DFT results

r²SCAN+rVV10 gives Rb2Li2P2Se6 (C2/m) an average QTAIM charge of Rb of 0.83 e, an average QTAIM charge of Li of 0.88 e, an average QTAIM charge of P of 0.41 e and an average QTAIM charge of Se of -0.71 e.
r²SCAN+U predicts that Y2NiPdO6 (P21/c) (evaluated at temperature T = 300 K) has a lattice thermal conductivity along the a axis within a single 100 nm grain of 3.7 W/m-K, an intragrain lattice thermal conductivity along b for a grain size of 100 nm of 4.2 W/m-K and a c-axis lattice thermal conductivity of a single 100 nm grain of 3.6 W/m-K.